## MnBi2O6 (space group P-31m)
DFT-LDA results
remark: not the ground state
net magnetic moment per formula unit: 2.65 μB